At the r²SCAN+rVV10 level, MgCdSe2 in P3m1 shows an ab-plane effective electron mass of 0.15 m_e and a conduction-band effective mass along c of 0.13 m_e. At the DFT (PBEsol) level, Ti6GeSb in Amm2 (1 + 1 superlattice) shows an average DOS within approximately ±0.4 eV of the Fermi level of 1.008 states/eV per atom. According to PET-MAD-S 1.6 (machine-learned potential), LaCuSb in P63/mmc has an elastic constant C44 of 45.58 GPa, a VRH Poisson's ratio of 0.287, a speed of sound (longitudinal, polycrystalline) of 3.845 km s⁻¹, a v_t (polycrystal) of 2.101 km s⁻¹ and a Debye temperature derived from elastic moduli of 239.1 K. At the r2SCAN meta-GGA level, monoclinic CoYLa in No. 8 shows a maximum integrated spin magnetization within an atomic sphere of 1.23 μB. At the HSEsol+SOC level, orthorhombic NiTiSi4 in No. 22 (in the TiNiGe4 lattice) shows a calculated bandgap of 0.00 eV. According to r2SCAN meta-GGA, the 193Ir Mössbauer resonance in tetragonal IrMgLa2Sr in No. 123 has an isomeric shift of iridium referred to Ir metal of 3.10 mm/s. At the r2SCAN meta-GGA level, tetragonal GaVTi2 in No. 131 shows an absolute value of the nuclear quadrupole coupling constant of vanadium of 0.937 MHz, a highest ν_NQR(V) of 0.201 MHz, a V_zz at the Ga nucleus of 1.00 ×10²¹ V/m², an asymmetry parameter of the electric field gradient at Ga of 0.95, an absolute value of the nuclear quadrupole coupling constant of gallium of 4.11 MHz and a highest ν_NQR(Ga) of 2.35 MHz. According to HSE06 hybrid DFT, rhombohedral CrHgCl3 in No. 148 has a calculated E_g^dir of 0.31 eV. At the r²SCAN+rVV10 with HSE06 band edges level, the InAs(110)/CsPbCl3(100) heterojunction shows a VBO (InAs relative to CsPbCl3) of 0.56 eV. According to r²SCAN+rVV10 with HSE06 band edges, N_O in laurionite-type BaOHI has an ε(2+/1+) − E_v of 0.56 eV, an E_c − ε(2+/1+) of 4.72 eV, an ε(1+/0) − E_v of 1.59 eV, a donor ionization energy (1+/0) of 3.68 eV, an acceptor ionization energy (0/1-) of 2.72 eV and an E_c − ε(0/1-) of 2.55 eV. At the r2SCAN meta-GGA level, cubic NbTa2Ti in No. 216 shows a bulk modulus of 162 GPa. At the r²SCAN+rVV10 level, Cs2TlCl4 in I4/mmm shows a density of states at the Fermi level with spin-orbit coupling of 0.12 per eV per atom. At the r2SCAN meta-GGA level, hexagonal BiSn5 in No. 191 shows a real permittivity ε′ at 633 nm of -27 and a dielectric loss factor ε″ at 633 nm wavelength of 20. According to r²SCAN+U, monoclinic CoMgP4O12 in No. 15 has a d_NN(P–O) of 1.47 Å, a d_NN(Mg–O) of 2.00 Å and a d_NN(Co–O) of 2.03 Å. At the r2SCAN meta-GGA level, tetragonal Cu6BaGe2 in No. 123 shows a d_NN(Cu–Ge) of 2.41 Å, a first-neighbor distance r(Cu–Cu) of 2.49 Å and a d_NN(Ba–Ge) of 3.47 Å. At the r²SCAN+rVV10 level, glassy (SiO2)0.667(Y2O3)0.213(Al2O3)0.12 (remark: a learned potential made the glass) shows a minimum thermal conductivity at 300 K (Cahill-Pohl model) of 1.1 W/m-K, a high-temperature limit of the Cahill-Pohl minimum thermal conductivity of 1.2 W/m-K, a longitudinal sound velocity of 5.89 km s⁻¹ and a shear sound velocity of 3.28 km s⁻¹. According to r2SCAN meta-GGA, hexagonal Ti2CP in No. 194 has a bulk modulus of 194 GPa. According to r²SCAN+rVV10, monoclinic NaCs2BP2 in No. 12 has an E_f of -0.56 eV atom⁻¹. At the HSE06+SOC level, holes in Ba2ScGaO5 in Imma shows a maximum PF/τ at 300 K of 13 ×10¹⁰ W/(m K² s), a maximum PF/τ at 600 K of 27 ×10¹⁰ W/(m K² s) and a maximum PF/τ at 900 K of 33 ×10¹⁰ W/(m K² s). According to r2SCAN meta-GGA, monoclinic Ir3Te4Se2 in No. 12 has a density of states at the Fermi level with spin-orbit coupling of 0.20 per eV per atom. According to r2SCAN meta-GGA, monoclinic Sn2MnY2 in No. 12 has a ρλ figure of merit along the worst transport axis of 103 ×10⁻¹⁶ Ω m². At the r²SCAN+rVV10 level, Mg2ZnTe3 in Cc shows a hydrogenic donor ionization energy E_D of 38.5 meV, an orbit radius of a donor electron in the hydrogenic model of 22.9 Å and a total (electronic + ionic) dielectric constant ε_0 for screening of a point charge of 8.2. According to r²SCAN+rVV10, TlCuSe in P4/nmm has a ΔE_hull of 26 meV atom⁻¹, a cohesion energy of 3.35 eV atom⁻¹, a calculated density of 8.61 g/cc and a DFT+SOC formation energy of -0.250 eV atom⁻¹. When it is measured, the formation enthalpy is -80.5 kJ/mol (298 K, EMF). At the r2SCAN meta-GGA level, Ca4MgZnIn2 in R-3m shows a d_NN(Ca–Zn) of 3.16 Å, a d_NN(Ca–In) of 3.22 Å and a d_NN(Ca–Mg) of 3.35 Å. According to r²SCAN+rVV10, monoclinic C11H16ClN5O2 in No. 9 has a Pugh's ratio B/G of 1.96, a P-wave velocity V_P of 3.84 km s⁻¹, a shear wave velocity of 2.12 km s⁻¹, a mean sound velocity v_m of 2.36 km s⁻¹, a θ_D of 343 K and a κ_min of 1.1 W/m-K. At the r2SCAN meta-GGA level, monoclinic MgNa2GeO4 in No. 7 shows a Bader volume averaged over Na sites of 8.9 Å^3, a Bader volume averaged over Mg sites of 5.1 Å^3, a Bader volume averaged over Ge sites of 8.1 Å^3 and a Bader volume averaged over O sites of 18.9 Å^3. At the r²SCAN+rVV10 level, a (111)-oriented surface of blue vitriol (CuSO4·5H2O) shows a surface energy per unit area of 0.40 J m-2. According to r²SCAN with HSE06 band edges, Si on Mg's site in Cu2MgSiS4 in I-42m has an E_ZPL (electron capture, initial charge +1) of 1.81 eV, a relaxation energy for electron capture in charge state +1 of 0.60 eV, a mean phonon energy E_ph for capture of an electron by the +1 charge state of 35 meV, a lower bound on the Huang–Rhys factor S for electron capture in charge state +1 of 17.2, a classical barrier for nonradiative electron capture in the +1 charge state of 0.61 eV and a free-to-bound emission peak (radiative electron capture, initial q = +1) of 1.21 eV. According to r2SCAN meta-GGA, orthorhombic Cu2Y2O5 in No. 62 (600 K) has a frequency at which the normalised accumulated lattice thermal conductivity reaches 50% of 48 1/cm and a frequency at which the normalised accumulated lattice thermal conductivity reaches 90% of 140 1/cm. At the r2SCAN meta-GGA level, tetragonal SnZn2S4 in No. 82 shows a hole effective mass m_h* harmonically averaged over directions of 0.479 m_e. At the r²SCAN+rVV10 level, tetragonal TaRbFr2Te4 in No. 121 shows an ab-plane effective electron mass of 0.86 m_e and a conduction-band effective mass along c of 0.94 m_e. According to r²SCAN+rVV10, neutral V_Te in monoclinic Ga3Cu3Te4Se2 in No. 5 (4c site (0.08, 0.75, 0.09), under Te-rich conditions) has a formation enthalpy of 2.57 eV.